First-principles data

Crystal, Space group, System, Functional, Mean of the two principal surface stresses (tension positive) [N/m]
TcP3 (011) surface, #62, terminated by P over TcP2, r2SCAN, 0.4
monoclinic Ba2TiO4 (001) surface, -, terminated by Ba over O, r2SCAN, 0.4
InSiSe3 (10-13) surface, #162, "terminated by Se over Se, half a plane of Si, Se, In, Se and Se", r2SCAN+rVV10, 0.2
YPd2B2C (112) surface, #139, terminated by B over YPd2C, r2SCAN, 1.4
ZrRh3B, Pm-3m, "(111) surface, ending in half a plane of B over ZrRh3", r2SCAN, 2.1
zincblende ZnS (100) surface, #216, terminated by half a plane of Zn over S, r2SCAN, -0.4
GaTi8N4 (110) surface, #87, terminated by half a plane of Ga over Ti, r2SCAN, 3.2
Zr3InC (010) surface, #63, terminated by half a plane of In over 2 Zr, r2SCAN, 2.7
Sc7Ga3N2, Cmmm, "(110) surface, ending in half a plane of Ga over Sc and Ga", r2SCAN, 1.5
Heusler Ni2MnAl (110) surface, -, terminated by Ni2MnAl over Ni2MnAl, r2SCAN, 2.7
AgFeV2O7 (010) surface, #2, "terminated by O over AgFeO2, O and O", r2SCAN+U, 1.2
Ca2Zn6Ga (0001) surface, #164, terminated by half a plane of Ga over Ca, r2SCAN, -0.5